Calculated properties

Hf$_3$ZrTiN$_5$ [Imm2] by r²SCAN → heat of formation -2.0 eV per atom
FeO2H [Pnnm] by GGA-PBE → heat of formation -1.1 eV per atom [experimental value: FeO2H (goethite (α), Pnma): formation enthalpy -559.3 kJ/mol (298 K)]
HfNbC2 [R-3m] by GGA-PBEsol → heat of formation -0.8 eV per atom
L12 NbIr$_3$ by PET-OMAD-S (machine-learned potential) → heat of formation -0.6 eV per atom
KNaS [Pnma] by GGA-PBE → heat of formation -1.1 eV per atom
MnAuF$_5$ [P-1] by r2SCAN+U → heat of formation -2.0 eV per atom
BeHgS2 [P-4m2] by GGA-PBEsol → heat of formation -0.6 eV per atom
W$_8$Si$_{16}$H [Pmm2], NM calculation by r²SCAN → heat of formation -0.2 eV per atom
KGeClF$_2$ [P2$_1$/m] by r2SCAN+rVV10 → heat of formation -2.3 eV per atom
YIr$_3$BeSi [P-6m2] by r²SCAN → heat of formation -0.9 eV per atom
LiYSn [P6$_3$mc] by r²SCAN → heat of formation -0.8 eV per atom
MoRuRhAl [P4mm] by GGA-PBEsol → heat of formation -0.5 eV per atom
SrBeCm2O5 [I4/mcm] by r²SCAN → heat of formation -3.3 eV per atom
Ba$_6$RhBi$_2$ [P-62m] by r2SCAN+rVV10 → heat of formation -0.7 eV per atom
KInTe$_2$ [I4/mcm] by r²SCAN → heat of formation -0.9 eV per atom
LiAl$_3$Ti$_2$O$_9$ [P-3] by r²SCAN → heat of formation -3.2 eV per atom
Li5Sb [P6/mmm] by r²SCAN → heat of formation -0.5 eV per atom
Y2Rh3Si2 [C2/m] by r²SCAN → heat of formation -1.0 eV per atom
Ba$_2$NiMnO$_6$ [P-3m1] by r2SCAN+U → heat of formation -2.2 eV per atom
B$_2$NP [P-4m2] by DFT-LDA (remark: doubtful: it includes the strain energy of another functional's geometry) → heat of formation -0.5 eV per atom
KLiSi$_2$O$_5$ [P2$_1$] by r²SCAN → heat of formation -2.8 eV per atom
double perovskite Ca$_2$LuTaO$_6$ by r2SCAN+rVV10 → heat of formation -3.5 eV per atom
BaPtSb [P6$_3$/mmc] by r²SCAN → heat of formation -1.1 eV per atom
HfPtP$_2$Cl$_2$ [P2/m] by GGA-PBE → heat of formation -0.5 eV per atom